Ir3Ge7-type molybdenum antimonide by optB88-vdW => spin moment of molybdenum 0.00 Bohr magnetons